monoclinic CaMg2Y3Te3Se3 (space group Cm) by LDA -> density of states N(E) averaged over approximately EF ± 0.4 eV 0.469 states/eV per atom
rock-salt CaO (space group Fm-3m), T = 300 K by r²SCAN -> median mean free path Λ of thermal energy carriers 34 nm, median phonon group velocity (heat-carrying modes) 4.7 km s⁻¹, median relaxation time of heat-carrying phonons 6.8 ps